DFT results

Within a learned potential, quasi-harmonic to first order, on a structure that the potential relaxed and DFT didn't, Ga₃Ni₈Ti [P2/m, monoclinic] is found to have a mean linear thermal expansion at 300 K by a learned potential of 12.0 10⁻⁶/K, a mean linear thermal expansion from 300 to 1000 K by a learned potential of 12.6 10⁻⁶/K, a mean Grüneisen parameter at 300 K by a learned potential of 1.92 and a thermal pressure coefficient at 300 K by a learned potential of 6.32 MPa/K.